At the DFT (r2SCAN) level, HfFe2Si2 (Pbcm) shows an energy lowering from the most stable collinear to a spiral spin structure of 0.0 meV per magnetic atom, a twist rate of the spin spiral of 0 ° per nm, a departure from collinearity between the closest mutually rotated neighbouring moments in the spiral of 0.00 deg and a proportion of the spin-twist energy penalty cancelled by competing interactions of 15 %.